| compound | space group | case | theory | remark | result |
|---|---|---|---|---|---|
| PbSnSe2 | Amm2 | -1% uniaxial strain along [010] | HSE06 | - | theoretical E$_{g}$ 0.71 eV |
| SrNi$_{2}$Ga$_{3}$ | P6/mmm | - | r2SCAN | - | ρλ along the c-axis 8.950 10⁻¹⁶ Ω m² |
| BeAs2 | C2/c | - | r2SCAN | - | CBM effective mass 0.23 mₑ |
| NaHg$_{2}$IO$_{6}$ | R-3 | - | r2SCAN | - | CBM effective mass 0.32 mₑ |
| Cs$_{8}$PbSn$_{3}$Te$_{12}$ | P2/m | - | HSE06+D3 | - | magnetic moment 0.00 μ_B/atom |
| In$_{2}$Sn$_{2}$O$_{5}$ | P2/c | - | r2SCAN+rVV10 | - | magnetic moment 0.00 μ_B/atom |
| ZrAuGa | F-43m | - | SevenNet-l3i5 (machine-learned potential) | - | G$_{Hill}$ 24.02 GPa; VRH Young's modulus 67.11 GPa; second-order elastic constant C$_{11}$ 141.0 GPa; second-order elastic constant C$_{12}$ 92.53 GPa; second-order elastic constant C$_{44}$ 23.87 GPa; isotropic Poisson ratio (VRH) 0.397 |
| TlLuTe2 | R-3m | Zr on Lu's site | r2SCAN+rVV10 with HSE06 band edges | - | zero-phonon line for hole capture in charge state -1 0.61 eV; reorganization energy for hole capture by the q = -1 defect 0.14 eV; emission maximum assuming radiative hole capture by a center of charge -1 0.47 eV; spectral width of the emission at room temperature (h⁺ capture, initial q = -1) 0.20 eV |
| Si$_{0.67}$H$_{0.2}$C$_{0.13}$ glass (2.402 g/cc) | - | - | r2SCAN+rVV10 | a learned potential made the glass; the alloy has partly unmixed | constant-volume specific heat (harmonic approximation, 500 K) 0.965 J/(g K); constant-volume specific heat (harmonic approximation, 600 K) 1.01 J/(g K) |
| Ni$_{5}$Pt$_{2}$Ga$_{2}$ | C2/m | - | r2SCAN | - | resistivity–mean free path product along the worst axis 14.6 ×10⁻¹⁶ Ω m²; spin polarization of the current 52 % |
| S$_{73}$Sb$_{5}$Te$_{22}$ glass | - | - | r2SCAN+rVV10 | a learned potential made the glass | Born effective charge averaged over S atoms -0.53 e; Born effective charge averaged over Sb atoms 2.82 e; Born effective charge averaged over Te atoms 1.15 e |
| YScAl | Cmcm | (061) surface | r2SCAN+rVV10 | - | WF 3.42 eV |